| Compound | Symmetry | Method | Result |
|---|---|---|---|
| AlPdNiMg | F-43m, No. 216 | r2SCAN | unit cell volume (Z = 4) 220.0 Å³ |
| InSr3Li | Cmcm, No. 63 | r²SCAN+rVV10 | unit cell volume (20 atoms) 764.0 Å³ |
| Li2TeI6 | R-3 | HSE06+D3 | unit cell volume (hexagonal axes, Z = 3) 967.9 Å³; volume per atom 35.85 Å³ |
| LuB6 | Pm-3m, No. 221 | SevenNet-l3i5 (machine-learned potential) | unit cell volume (Z = 1) 67.67 Å³; volume per atom 9.667 Å³ |
| ZnCdCaNAs | P21/m, No. 11 | PET-MAD-S 1.6 (machine-learned potential) | unit cell volume 180.0 Å³; number of formula units Z 2 |
| spinel-type K2CdC4N4 | - | r²SCANh | unit cell volume 2129 Å³; number of atoms in the cell 88 |
| Mo2SnTaSe8 | P-6m2, No. 187 | optB88-vdW | unit cell volume (Z = 1) 281.1 Å³ |
| Mn3B | I-4, No. 82 | r2SCAN | unit cell volume 326.4 Å³; number of formula units Z 8 |
| Cu2TaHfSi4 | P4mm, No. 99 | r2SCAN | unit cell volume (Z = 1) 115.5 Å³ |
| In4Sb3P | P-43m, No. 215 | PET-OMAD-S (machine-learned potential) | unit cell volume 256.5 Å³; number of formula units Z 1; volume per atom 32.06 Å³ |
| ZnCu2CdBa | I-4m2, No. 119 | r2SCAN | unit cell volume 216.9 Å³; number of formula units Z 2; volume per atom 21.69 Å³ |
| Al3V2 | P4/m, No. 83 | PET-MAD-S 1.6 (machine-learned potential) | unit cell volume 142.9 Å³; number of formula units Z 2; volume per atom 14.29 Å³ |
| MgY2Se4 spinel | - | r2SCAN | unit cell volume (Z = 8) 1575 Å³ |
| ZnCu2SiS2Se2 | C2, No. 5 | PBEsol+U | unit cell volume (Z = 2) 302.7 Å³ |
| CoRu2Ta | Pmm2, No. 25 | PBEsol | unit cell volume 107.7 Å³; number of formula units Z 2; volume per atom 13.46 Å³ |
| Al2GaP3 | I-4m2, No. 119 | r2SCAN | unit cell volume 244.9 Å³; number of atoms in the cell 12 |
| BaCaH4 | P-6m2, No. 187 | PBE+D3(BJ) | unit cell volume 84.34 Å³; number of formula units Z 1 |
| HfGeS2 | R-3m | rev-vdW-DF2 | unit cell volume (hexagonal axes) 266.8 Å³; number of formula units Z 3 |
| Ga5Au5Ba2 | Amm2, No. 38 | r2SCAN | unit cell volume 520.8 Å³; number of formula units Z 2; volume per atom 21.70 Å³ |
| wurtzite GaN | P63mc, No. 186 | WC | unit cell volume 46.10 Å³; number of atoms in the cell 4 |
| Nb2Ti | C2/m, No. 12 | r2SCAN | unit cell volume (Z = 4) 212.3 Å³ |
| C6H5N3OS | P21 | PET-MAD-S 1.6+D3(BJ) (machine-learned potential) | unit cell volume (Z = 2) 328.5 Å³ |
| Zn6Te2S3Se | Pmm2, No. 25 | PBEsol | unit cell volume 269.2 Å³; number of atoms in the cell 12 |
| EuPd3O4 | Pm-3n | r2SCAN | unit cell volume (16 atoms) 199.5 Å³; volume per atom 12.47 Å³ |